Calculated properties

crystal; symmetry; case; functional; result
YCo4Zn; F-43m; -; r²SCAN; "electrons per atom (filled shells, Y 4d) 2.8; band centre from the Fermi level (filled shells, Y 4d) -2.78 eV; electrons per atom (filled shells, Co 3d) 7.8; band centre from the Fermi level (filled shells, Co 3d) -2.63 eV; electrons per atom (filled shells, Zn 3d) 10; band centre from the Fermi level (filled shells, Zn 3d) -7.39 eV"
cubic perovskite RbCdF3; -; -; HSE06; "calculated least direct gap 7.00 eV; calculated band gap with spin-orbit coupling 5.22 eV"
Ge2Si3C3; Pm; Al at the C position (site 1 of 3), 1 out of 12; HSE06; substitution energy 1.08 eV
CuV3O8; Cm; -; r²SCAN; "bulk over shear modulus 3.07; longitudinal sound speed 5.45 km/s; transverse sound speed 2.60 km/s; mean sound speed 2.92 km/s; Debye temperature 377 K; minimum lattice thermal conductivity 1.1 W/(m K)"
GeO; Pbcm; electrons; HSE06 with spin–orbit coupling; "highest power factor over relaxation time (300 K) 12 ×10¹⁰ W/(m K² s); highest power factor over relaxation time (600 K) 38 ×10¹⁰ W/(m K² s); highest power factor over relaxation time (900 K) 70 ×10¹⁰ W/(m K² s)"
YVO4; I41/amd; (100) surface, ending in O over YVO2, from the bulk band edges; HSE06; surface ionization energy 8.68 eV
CsCl-type TmAu; Pm-3m; -; r²SCAN; "interband ε2 (3 eV) 6.8; interband ε2 (5 eV) 6.2"
GeSiO4; P2221; -; DD-r2SCANH; "calculated widest gap near the Fermi level 9.379 eV; calculated gap between filled and empty levels 9.379 eV"